Calculated properties

Compound; Space group; Functional; Result
tetragonal Pd6NiTa; #139; DFT (r2SCAN); "field gradient Vzz (Ta) -4.09 ×10²¹ V/m²; field gradient's asymmetry (Ta) 0.00; quadrupole coupling size (Ta) 313 MHz; highest NQR line (Ta) 67.2 MHz; field gradient Vzz (Ni) -4.79 ×10²¹ V/m²; field gradient's asymmetry (Ni) 0.00"
rhombohedral HfMn2CaO6; #146; hybrid DFT (HSE06); "theoretical least direct gap 1.89 eV; theoretical band gap with spin-orbit coupling 1.54 eV"
tetragonal Ni4Y2Ge3Sb; #115; DFT (r2SCAN); "mean Bader basin volume (Y) 15.4 Å³; mean Bader basin volume (Ni) 14.8 Å³; mean Bader basin volume (Ge) 18.3 Å³; mean Bader basin volume (Sb) 21.4 Å³"
orthorhombic Be7Rh5; #71; DFT (r2SCAN); "plasma frequency 5.10 eV; rms Fermi velocity 6.69 ×10⁵ m/s; resistivity times mean free path 13.6 ×10⁻¹⁶ Ω m²; lowest plasma frequency 4.58 eV; highest plasma frequency 5.92 eV; resistivity times mean free path along best axis 11.4 ×10⁻¹⁶ Ω m²"
rhombohedral CsHS; #160; hybrid DFT (HSE06); volume 32.0 Å³/atom
Ge2As2Te5(0001)/BaAgSb(0001); -; r²SCAN+rVV10 with HSE06 band edges; "valence offset (film less substrate) -0.832 eV; conduction offset (film less substrate) -0.736 eV"
hexagonal FeB3F12; #176; r²SCAN+U+rVV10 shifted to the HSE06 gap; "onset of direct absorption at 1 per μm 4.37 eV; theoretical onset above band gap 0.05 eV; onset of direct absorption at 10 per μm 4.89 eV; direct absorption at 589 nm 0.00 per μm; efficiency of an ideal solar cell 0.5 μm thick by direct absorption 0.0 %"
tetragonal Mg4CdS4Se; #119; DFT (r2SCAN); "lattice constant a 4.080 Å; lattice constant c 28.71 Å; density 2.897 g/cm³; mean distance to the nearest neighbour 2.476 Å; shortest distance from S to its first shell of neighbours 2.453 Å; longest distance from S to its first shell of neighbours 2.541 Å"